HSE06+SOC run on orthorhombic Ba2PtO3 (#71) finished: S (undoped, 900 K) = -674 μV K⁻¹
r2SCAN+SOC run on melilite-type Sr2MgGe2O7, electron carriers finished: thermopower at 600 K for a doping level of 1e+18 cm⁻³ = -474 μV K⁻¹, thermopower at 600 K for a doping level of 1e+19 cm⁻³ = -279 μV K⁻¹, thermopower at 600 K for a doping level of 1e+20 cm⁻³ = -111 μV K⁻¹